First-principles data

We ran BLYP on CaHO₂V in P4/mmm, no. 123 (remark: not the ground state; doubtful) and found that its unit cell volume (5 atoms) is 53.87 Å³.

When ordered Sn₀.₅Ge₃.₅C in I4̄m2, no. 119 is calculated with PBEsol, the unit cell volume is 379.3 Å³, the number of atoms in the cell is 20 and the volume per atom is 18.96 Å³.